First-principles data

## Ba2Au7Bi (P-4m2)
DFT-r2SCAN results
L*: 77
a* (CIELAB colour): 0.00
b* value: 8
CIELAB chroma: 8

## Ir₇Ni (Fm3̄m)
PET-OMat-S (machine-learned potential) results
ΔEf: 0.04 eV atom⁻¹

## V₇W₂Mo₂(4 0 3̄) (C2/m)
DFT-r2SCAN results
vacuum work function: 4.73 eV

## Fr₂KMnF₆ (I4/mmm)
r²SCAN+U results
E_hull: 0.0 meV per atom
density: 5.68 g cm⁻³
heat of formation with spin-orbit effects included: -2.987 eV atom⁻¹

## TaAl7 (Fm-3m)
DFT-r2SCAN results
plasma frequency: 5.26 eV
rms Fermi velocity ⟨v_F²⟩^(1/2): 5.44 ×10⁵ m/s
λ × ρ0: 11.5 ×10⁻¹⁶ Ω m²

## Cu₃MgFe₂O₈ (R3̄m)
DFT-r2SCAN results
ΔEf: -1.37 eV atom⁻¹

## strontium molybdate(IV) (C2/m)
r²SCAN+U results
magnitude of the Mo quadrupole coupling constant: 5.75 MHz
highest Mo NQR frequency: 1.66 MHz

## ScHf₃Fe₈ (R3m)
DFT-r2SCAN results
average QTAIM atomic volume of Sc: 10.6 Å3
average QTAIM atomic volume of Hf: 14.7 Å3
average QTAIM atomic volume of Fe: 14.9 Å3

## BaFe(PO₄)₂ (C2/m)
r²SCAN+U results
main component Vzz of the EFG tensor at P: -1.61 ×10²¹ V/m²
P quadrupolar asymmetry parameter ηQ: 0.10

## non-crystalline C₇₆H₂₄ (density 2.646 g/cm³)
r²SCAN+rVV10 results
remark: a learned potential made the glass; the glass is under strong stress; this method failed its lab check; its conductivities tend to be low
Allen–Feldman thermal conductivity κAF at T = 100 K: 0.431 W/(m K)
Allen–Feldman thermal conductivity κAF at T = 150 K: 0.813 W/(m K)
Allen–Feldman thermal conductivity κAF at T = 200 K: 1.20 W/(m K)
Allen–Feldman thermal conductivity κAF at T = 250 K: 1.55 W/(m K)
Allen–Feldman thermal conductivity κAF at T = 400 K: 2.32 W/(m K)
Allen–Feldman thermal conductivity κAF at T = 500 K: 2.64 W/(m K)

## Fe₂Ti₃W(PO₄)₆ (P1)
DFT-HSE06 results
largest unsigned sphere-projected magnetic moment among iron sites: 3.57 Bohr magnetons
largest unsigned sphere-projected magnetic moment among tungsten sites: 1.38 Bohr magnetons
largest unsigned sphere-projected magnetic moment among titanium sites: 0.69 Bohr magnetons

## Ti₂NiRuSb₂ (I4̄2d), mobile electrons
r²SCAN with spin–orbit coupling results
remark: The undoped crystal's own electrons and holes change the coefficient by 10 μV/K or more up to 10¹⁹ per cm³ at 600 K and up to 10²⁰ at 900 K, and the second set's often at heavier doping and lower temperature too. Those values hang on the gap, and on giving electrons and holes the same relaxation time. HSE06 gives these bands a gap of 0.75 eV
maximum S²σ/τ at room temperature: 8.2 ×10¹⁰ W/(m K² s)
maximum S²σ/τ at 600 K: 22 ×10¹⁰ W/(m K² s)
maximum S²σ/τ at 900 K: 34 ×10¹⁰ W/(m K² s)